1. BaIrSiO6 (P312): HSE06 unit cell volume (Z = 1) 123.7 Å³
2. LuHf2Ir3Sn3 (I-4m2): r2SCAN unit cell volume 390.1 Å³, number of formula units Z 2